DFT results

At the DFT-r2SCAN level, SrRh2Al8 (#55) shows a D(EF) of 0.14 per eV per atom.
According to DFT-r2SCAN, DyNiGa4 (#63) has a D(EF) of 0.30 per eV per atom.
According to DFT-r2SCAN, Hf2ZrO (#52) has a D(EF) of 0.41 per eV per atom.
According to DFT-r2SCAN, CaRh4P3 (P4/mmm) has a D(EF) of 0.35 per eV per atom.
At the DFT-r2SCAN level, La8Pt5Au (#82) shows a D(EF) of 1.00 per eV per atom.
According to DFT-r2SCAN, La3Pd2Sn2 (#57) has a D(EF) of 0.47 per eV per atom.
At the DFT-r2SCAN level, YZrCu (#12) shows a D(EF) of 1.00 per eV per atom.
At the r2SCAN+rVV10 level, Ta2IrS6 (#12) shows a D(EF) of 0.24 per eV per atom.